According to DFT-r2SCAN, CsNaFe2O4 (P21) has a magnetic moment of 0.00 μB/formula unit.